Calculated properties

We ran r2SCAN meta-GGA on Y3Ag2 [I4/mmm] and found that its V_zz at the Ag nucleus is -1.14 ×10²¹ V/m² and its η_Q(Ag) is 0.00. When SnHgSrS₄ [Ama2, No. 40] is calculated with r²SCAN+rVV10, the V_zz at the Sr nucleus is -3.16 ×10²¹ V/m², the η_Q(Sr) is 0.57, the absolute value of the nuclear quadrupole coupling constant of strontium is 23.3 MHz, the highest pure quadrupole resonance frequency of strontium is 3.78 MHz, the V_zz at the Sn nucleus is -9.15 ×10²¹ V/m² and the η_Q(Sn) is 0.54.